Simulation summary

Calculations on FeI<sub>4</sub>Li<sub>2</sub> (space group P-42m) with DFT (r2SCAN) yield a unit cell volume of 249.8 Å³ and a number of formula units Z of 1. Calculations on As<sub>8</sub>Ca<sub>4</sub>Cu<sub>5</sub>MnNi<sub>2</sub> (space group I-42m) with DFT (PBEsol) yield a unit cell volume of 678.1 Å³ and a number of atoms in the cell of 40.